Computed values

MnFeCo6 (P4/mmm) | DFT (r2SCAN) | volume of the conventional unit cell: 90.56 Å³ | number of atoms in the cell: 8 | volume per atom: 11.32 Å³